First-principles data

With DFT (PBEsol), we obtain for Mg4TeSe3 in P-43m a volume of the conventional unit cell of 222.7 Å³, a number of formula units Z of 1 and a volume per atom of 27.84 Å³.
With DFT (PBE), we obtain for Al1 Co1 Fe1 Rh1 in F4̄3m a cell volume V (16 atoms) of 203.4 Å³.
Calculations on Ca1 Mg2 Sn2 in P3̄m1 with r2SCAN+rVV10 yield a unit cell volume of 139.7 Å³ and a number of formula units Z of 1.
With DFT (r2SCAN), we obtain for HfZr3Ga4Sb4 in I4mm a cell volume of 520.8 Å³, a number of formula units Z of 2 and a volume per atom of 21.70 Å³.
Calculations on ordered Mg₀.₅Cd₀.₅SiSbP in C2 with DFT (PBEsol) yield a conventional cell volume (16 atoms) of 397.0 Å³.
Calculations on N3 Ti3 Zr1 in Cm with DFT (r2SCAN) yield a unit cell volume of 162.8 Å³ and a number of atoms in the cell of 14.
Calculations on P2Se in I41/amd with DFT (PBEsol) yield a unit-cell volume of 206.5 Å³ and a number of atoms in the cell of 12.
With r2SCAN+rVV10, we obtain for As1 B5 N4 in P1 a volume of the conventional unit cell (Z = 8) of 783.2 Å³.
With hybrid DFT (HSE06), we obtain for Al3 Nb2 Pt1 in R3̄m a cell volume (hexagonal axes, Z = 3) of 279.8 Å³.
Calculations on Ca1 Co2 La1 N2 in P4̄m2 with DFT (r2SCAN) yield a unit-cell volume (6 atoms) of 93.84 Å³.
Calculations on Mn1 O6 Si1 Sr2 in P2₁/m with r2SCAN+U yield a unit cell volume (20 atoms) of 261.0 Å³.
With DFT (PBEsol), we obtain for C2 Nb1 Ta1 in R3̄m a unit cell volume (hexagonal axes) of 131.6 Å³ and a number of formula units Z of 3.
With hybrid DFT (HSE06), we obtain for As2 Be1 Ge1 Na2 in P3m1 a unit cell volume of 128.9 Å³ and a number of atoms in the cell of 6.
Calculations on Ca2 Ge1 Pt3 in R3̄m with DFT (r2SCAN) yield a unit cell volume (hexagonal axes) of 331.9 Å³ and a number of formula units Z of 3.
Calculations on Mn4 Nb1 P5 in P6̄m2 with DFT (r2SCAN) yield a volume of the unit cell (10 atoms) of 146.0 Å³.
Calculations on Mo8 Ta3 in C2/m with DFT (r2SCAN) yield a cell volume V of 356.1 Å³, a number of atoms in the cell of 22 and a volume per atom of 16.19 Å³.
Calculations on ordered Sn₀.₅Ge₀.₂₅Si₀.₂₅ in P4̄m2 with LAK yield a unit-cell volume (4 atoms) of 117.7 Å³.
Calculations on BaAl5 in P6/mmm with PET-OMat-S (machine-learned potential) yield a volume of the unit cell (6 atoms) of 140.1 Å³.
Calculations on Ag1 Cu2 Ru3 in P3m1 with DFT (r2SCAN) yield a unit-cell volume of 82.22 Å³, a number of formula units Z of 1 and a volume per atom of 13.70 Å³.
Calculations on Br3 Cl1 U1 in C2/m with r2SCAN+rVV10 yield a cell volume V (20 atoms) of 659.4 Å³.
With PBE+U, we obtain for Bi1 La1 O7 V2 in Imma a unit cell volume of 561.9 Å³, a number of formula units Z of 4 and a volume per atom of 12.77 Å³.
With DFT (r2SCAN), we obtain for Ir3 Rh1 Y4 in P4/mmm a unit cell volume (8 atoms) of 159.6 Å³.
Calculations on C40 VSi₂ in P6₄22 with rSCAN yield a unit cell volume of 113.3 Å³ and a number of formula units Z of 3.
Calculations on Ba2 I1 Na1 O6 in Fm3̄m with SevenNet-l3i5 (machine-learned potential) yield a volume of the conventional unit cell of 606.0 Å³, a number of atoms in the cell of 40 and a volume per atom of 15.15 Å³.